When a (001) slab of PrReOsSi₂ [I-4m2] is calculated with r2SCAN, the work function is 2.28 eV.
When a (101) slab of Mg₄NbRh₅ [P4/mmm] (12.2-Å-thick slab) is calculated with rev-vdW-DF2, the work function is 4.02 eV.
When a (11-21) slab of LaMgZn [P-62m] (outermost layer half a plane of MgZn, subsurface 2 Zn) is calculated with r2SCAN, the work function is 3.33 eV.
When a (001) slab of YIrSi₃ [I4mm] (outermost layer half a plane of Y, subsurface Si) is calculated with r2SCAN, the work function is 3.66 eV.
We ran r2SCAN on a (20-21) slab of LaAg₂Zn₃ [P6/mmm] and found that its work function is 3.52 eV.
We ran LDA on a (11-20) slab of MgLaNi₂Ga₂ [P-3m1] (8.4-Å-thick slab) and found that its work function is 4.04 eV.
When the (010) surface of Sc7Co2Se2 [Imm2] (6.9 Å film) is calculated with LDA, the work function is 4.03 eV.
When a (0001) slab of LiPd₂ [R-3m] is calculated with r2SCAN+rVV10, the work function is 5.37 eV.
We ran r2SCAN on a (001) slab of LaRh₂B₂C [I4/mmm] (outermost layer LaC, subsurface B) and found that its work function is 2.69 eV.
When the (110) surface of TiNb [I4/mmm] (8.2 Å film) is calculated with vdW-DF2, the work function is 3.91 eV.
When the (110) surface of Cr3Si4 [I4/mmm] (ending in Cr3Si4 over Cr3Si4) is calculated with r2SCAN, the work function is 4.45 eV.
When the (010) surface of HfNb3C2N2 [Cm] (4.6 Å film) is calculated with HSE06, the work function is 3.85 eV.
When a (112) slab of La₃Pd₄Ge₄ [Immm] is calculated with r2SCAN, the work function is 3.59 eV.
When a (110) slab of NiPdSi₂ [Pmc2₁] (treated as non-magnetic) is calculated with r2SCAN, the work function is 4.78 eV.
When a (101) slab of SrPtZn [Pnma] is calculated with r2SCAN, the work function is 2.40 eV.
We ran r2SCAN on the (100) surface of MnFe3B4 [Pm] (ending in FeB over FeB and MnB) and found that its work function is 4.66 eV.
When the (0001) surface of FePt3O8 [P63mc] (ending in Fe over 4 O) is calculated with r2SCAN, the work function is 7.30 eV.
We ran r2SCAN+rVV10 on a (100) slab of CrNbS₅ [P2₁/m] (outermost layer S, subsurface S and S) and found that its work function is 5.21 eV.
We ran PBEsol on a (001) slab of ZrAu₃ [Pmmn] and found that its work function is 4.66 eV.
We ran r2SCAN+rVV10 on the (153) surface of Ba6Ag2Zn [Fmmm] and found that its work function is 2.46 eV.
We ran HSEsol on a (111) thin film of Mn₃Rh (roughly 8 angstroms thick) and found that its work function is 4.95 eV.
When a (105) slab of TiIn₂ [I4₁/amd] is calculated with r2SCAN, the work function is 4.12 eV.
We ran r2SCAN on the (001) surface of Y5Rh4Ir [P4/mmm] (ending in half a plane of Y over Rh, Y, Rh, Y and Ir) and found that its work function is 2.32 eV.
When a (001) slab of Sr₂Rh₄Sn₃Sb [P-4m2] (outermost layer half a plane of Sr, subsurface Sn) is calculated with r2SCAN, the work function is 2.49 eV.